Computed values

| crystal | symmetry | system | measured | functional | remark | result |
|---|---|---|---|---|---|---|
| CrMn3 | P4/mmm | - | - | DFT (r2SCAN) | - | energy above the ground-state hull 17 meV per atom; E_coh 3.28 eV atom⁻¹; DOS at E_F 0.68 per eV per atom; band value of the electronic specific heat coefficient 6.40 mJ/(mol K²); theoretical density 6.17 g cm⁻³ |
| Hf2ZrTiN4 | P3m1 | - | - | PBEsol+DMFT | - | Sommerfeld coefficient γ 6.224 mJ/(mol K²) |
| Y₃Zn₄Sn₂ | C2/m | - | - | DFT (r2SCAN) | - | energy above the ground-state hull 19 meV per atom; E_coh 3.35 eV atom⁻¹; DOS at E_F 0.34 per eV per atom; band value of the electronic specific heat coefficient 7.29 mJ/(mol K²); theoretical density 6.42 g cm⁻³; ΔE_f with SOC -0.597 eV atom⁻¹ |
| HoIn₃ | Pm3̄m | - | - | DFT (r2SCAN) | - | energy above the ground-state hull 0.0 meV per atom; DOS at E_F 0.47 per eV per atom; band value of the electronic specific heat coefficient 4.40 mJ/(mol K²); theoretical density 8.75 g cm⁻³ |
| Ti8InSb2 | C2/m | - | - | DFT (r2SCAN) | - | energy above the ground-state hull 54 meV per atom; E_coh 4.42 eV atom⁻¹; DOS at E_F 0.56 per eV per atom; band value of the electronic specific heat coefficient 14.4 mJ/(mol K²); theoretical density 6.01 g cm⁻³; ΔE_f with SOC -0.331 eV atom⁻¹ |
| Sc₆AsSe₂S₃ | C2/m | - | - | DFT (r2SCAN) | - | energy above the ground-state hull 28 meV per atom; E_coh 5.36 eV atom⁻¹; DOS at E_F 0.44 per eV per atom; band value of the electronic specific heat coefficient 12.5 mJ/(mol K²); theoretical density 4.36 g cm⁻³ |
| Sr₅CaZn₆ | Cmmm | - | - | DFT (r2SCAN) | - | energy above the ground-state hull 47 meV per atom; E_coh 1.82 eV atom⁻¹; DOS at E_F 0.68 per eV per atom; band value of the electronic specific heat coefficient 19.1 mJ/(mol K²); theoretical density 4.24 g cm⁻³ |
| NbWMo₂ | P4/mmm | - | - | DFT (r2SCAN) | - | entropy at 298.15 K 117.80 J/(mol K) |
| Ni₃Nb₂S₈ | P3̄m1 | - | - | PBEsol+DMFT | not the ground state | Sommerfeld coefficient γ 70.16 mJ/(mol K²) |
| Co₄Ga₃Ge | P4/mmm | - | - | PBEsol+DMFT | - | Sommerfeld coefficient γ 32.296 mJ/(mol K²) |
| La₃Te₂S | C2/m | - | - | r2SCAN+rVV10 | - | energy above the ground-state hull 24 meV per atom; E_coh 5.49 eV atom⁻¹; DOS at E_F 0.43 per eV per atom; band value of the electronic specific heat coefficient 6.12 mJ/(mol K²); theoretical density 6.32 g cm⁻³; ΔE_f with SOC -2.022 eV atom⁻¹ |
| ordered Hf₂.₅Zr₀.₅C₂ | C2/m | - | - | DFT (r2SCAN) | - | energy above the ground-state hull 76 meV per atom; E_coh 7.64 eV atom⁻¹; DOS at E_F 0.58 per eV per atom; band value of the electronic specific heat coefficient 6.85 mJ/(mol K²); theoretical density 11.4 g cm⁻³; ΔE_f with SOC -0.848 eV atom⁻¹ |
| zinc-blende NbN | F-43m | at 1.5 GPa | NbN (phase not stated) at ambient pressure: Sommerfeld coefficient 2.6 mJ/(mol K²) (low-temperature specific heat) | PBEsol+DMFT | - | Sommerfeld coefficient γ 4.454 mJ/(mol K²) |
| Y2Ag3 | Fdd2 | - | - | DFT (r2SCAN) | - | energy above the ground-state hull 89 meV per atom; E_coh 3.60 eV atom⁻¹; DOS at E_F 0.90 per eV per atom; band value of the electronic specific heat coefficient 10.60 mJ/(mol K²); theoretical density 7.26 g cm⁻³ |
| Y₃RhGa₃Si₂ | P6̄2m | - | - | PBEsol+DMFT | - | Sommerfeld coefficient γ 5.130 mJ/(mol K²) |
| LaCH | C2/m | - | - | DFT (r2SCAN) | - | energy above the ground-state hull 0.0 meV per atom; E_coh 5.18 eV atom⁻¹; DOS at E_F 0.30 per eV per atom; band value of the electronic specific heat coefficient 2.13 mJ/(mol K²); theoretical density 5.16 g cm⁻³ |